Calculated properties

Compound & Space group & Method & Remark & Result \\
\hline
Ba2AlNbO6 (barium aluminum niobate) & No. 225 & r²SCAN & doubtful & electron effective mass 1.07 mₑ \\
Nb5Fe4Si4 & I4/m & r²SCAN & - & log-log slope of magnetic moment versus volume 0.94; modulus of hydrostatic compression 191 GPa \\